{"formula": "monoclinic K3 Se4 U1", "sg": "P2/c", "xc": "r2SCAN+rVV10", "magnitude of the U spin magnetic moment with spin-orbit coupling [μ_B]": 1.21}
{"formula": "AmCm3(PO4)4", "sg": "Cm", "xc": "r2SCAN", "magnitude of the Am spin magnetic moment with spin-orbit coupling [μ_B]": 5.31, "Cm spin moment magnitude (with SOC) [μ_B]": 6.30}
{"formula": "monoclinic Au2 Cu1 Fe1 O6", "sg": "C2/c", "xc": "r2SCAN+U", "magnitude of the Cu spin magnetic moment with spin-orbit coupling [μ_B]": 0.83, "magnitude of the Fe spin magnetic moment with spin-orbit coupling [μ_B]": 3.85}
{"formula": "orthorhombic Hf4 Mn5 V3", "sg": "Amm2", "xc": "r2SCAN", "magnitude of the Hf spin magnetic moment with spin-orbit coupling [μ_B]": 0.42, "total spin magnetic moment with spin-orbit coupling [μB per formula unit]": 4.63}
{"formula": "monoclinic Br2 Cl4 Na2 Pu1", "sg": "C2/m", "xc": "r2SCAN+U", "magnitude of the Pu spin magnetic moment with spin-orbit coupling [μ_B]": 3.71, "total spin magnetic moment with spin-orbit coupling [μB per formula unit]": 3.86}
{"formula": "monoclinic Cl6 Cu2 Fr2 Na1", "sg": "C2/m", "xc": "r2SCAN+rVV10", "magnitude of the Cu spin magnetic moment with spin-orbit coupling [μ_B]": 0.33, "total spin magnetic moment with spin-orbit coupling [μB per formula unit]": 0.99}
{"formula": "triclinic Ag2 Cl6 Mn1 Tl1", "sg": "P1", "xc": "r2SCAN+U+rVV10", "magnitude of the Ag spin magnetic moment with spin-orbit coupling [μ_B]": 0.21, "magnitude of the Mn spin magnetic moment with spin-orbit coupling [μ_B]": 4.46, "total spin magnetic moment with spin-orbit coupling [μB per formula unit]": 4.01}
{"formula": "hexagonal Hf3 In3 Ti2", "sg": "P63/mcm", "xc": "r2SCAN", "magnitude of the Ti spin magnetic moment with spin-orbit coupling [μ_B]": 0.71}